Simulation summary

## FeIrAl₂ in Fm-3m
r2SCAN results
largest atomic magnetic moment: 1.21 μB
saturation magnetisation μ_0M_s: 0.00 T
absolute spin polarisation at the Fermi level: 0.00 %
magnetic energy difference ΔE = E_other − EFM (lowest-energy other order): -54.9 meV per magnetic atom

## Y2Mo2O7 in I41/a
r2SCAN+U results
largest atomic magnetic moment: 1.15 μB
saturation magnetisation μ_0M_s: 0.34 T
magnetic energy difference ΔE = E_other − EFM (lowest-energy other order): 10 meV per magnetic atom

## La₃BiCu₂O₈ in P4mm
r2SCAN results
largest atomic magnetic moment: 0.46 μB
saturation magnetisation μ_0M_s: 0.00 T
absolute spin polarisation at the Fermi level: 0.00 %
magnetic energy difference ΔE = E_other − EFM (lowest-energy other order): -37 meV per magnetic atom

## Y2Mn3Ni in R-3m
r2SCAN results
largest atomic magnetic moment: 3.69 μB
saturation magnetisation μ_0M_s: 0.00 T
absolute spin polarisation at the Fermi level: 0.00 %
magnetic energy difference ΔE = E_other − EFM (lowest-energy other order): -95 meV per magnetic atom

## Mg₂CoSe₃ in R-3m
r2SCAN+rVV10 results
remark: the magnetic order is undecided
largest atomic magnetic moment: 2.48 μB
saturation magnetisation μ_0M_s: 0.00 T